* tetragonal SnSi₄ (I4₁/amd): r²SCAN+SOC mean atomic volume 23 Å^3/atom
* Ba2AgZn4Si3 (P-4m2): DFT (r2SCAN) unscreened Drude ħω_p 3.20 eV, minimum Drude plasma frequency over polarization directions 2.50 eV, lowest plasmon energy ħω_pl 11.93 eV, solar-weighted absorptance of an optically thick sample 46 %, VLT (10 nm film) 19 %, width of the hyperbolic frequency range 0.00 eV
* tetragonal Sc₄Rh₃Al₁₆ (P4/mmm): DFT (r2SCAN) worst-axis resistivity scaling figure of merit ρ0 × λ 38.6 ×10⁻¹⁶ Ω m²
* monoclinic LaCrO₄(OH) (P2₁/c): r²SCAN shifted to the HSE06 gap long-wavelength index of refraction 2.06, electronic dielectric constant 4.24, refractive index at 589 nm 2.14, long-wavelength Δn 0.044, optical birefringence at 589 nm 0.048, Abbe value 19
* trigonal ZrTi₃C₂ (P-3m1): DFT (r2SCAN) site-projected magnetic moment of Zr 0.03 μB, site-projected magnetic moment of Ti 0.05 μB
* monoclinic Na₂ScSbS₄ (P2/m): hybrid DFT (HSE06) computed VBM–CBM gap 2.2 eV
* rhombohedral Co₂ZnSn₄ (R-3m), (10-11) surface, 7.2 Å film: hybrid DFT (HSE06) computed VBM–CBM gap 0.0 eV
* orthorhombic Rb₄Ag₂BiSb (Amm2): r²SCAN+rVV10 formation enthalpy -0.4 eV per atom
* tetragonal CoIrAgAl₃ (I4/mmm): PET-OMat-S (machine-learned potential) (remark: without LO-TO splitting) highest Γ-point phonon frequency 364 cm^-1
* Cs2SO4 (Pnma): DFT (r2SCAN) shear modulus μ 12.8 GPa, Young's modulus E 33.2 GPa, Poisson's ratio (μ) 0.29, density 4.23 g cm⁻³, incompressibility K 26.9 GPa, Ranganathan–Ostoja-Starzewski anisotropy index 0.05 [observed: density 4.24 g/cm³ (288 to 298 K), bulk modulus 28.4 GPa]
* rhombohedral Ho₃ScO₆ (R-3): DFT (r2SCAN) isochoric specific heat capacity (298 K) 0.313 J g⁻¹ K⁻¹
* triclinic C₆H₁₀CuN₈O₆ (P-1): r²SCAN+rVV10 formation enthalpy -0.6 eV per atom